Calculated properties

Formula	Space group	Theory	Result
LaAu	Cmcm	DFT-r2SCAN	cell volume V 221.8 Å³; number of formula units Z 4
Ta$_{4}$Al$_{3}$	P6/mmm	DFT (LDA)	volume of the conventional unit cell 111.8 Å³; number of formula units Z 1; volume per atom 15.98 Å³
Na2TiO3	C2/c	r²SCAN+rVV10	unit cell volume (24 atoms) 314.2 Å³; volume per atom 13.09 Å³
YMnW$_{2}$O$_{8}$	P$\bar{1}$	r²SCAN+U	unit cell volume (24 atoms) 291.6 Å³